At the r2SCAN+rVV10 level, CrUSe4 (space group P2/m) shows a ΔE_hull of 50 meV per atom, an E_coh of 4.51 eV per atom, a density of 6.57 g/cc and a ΔE_f with SOC of -1.103 eV per atom.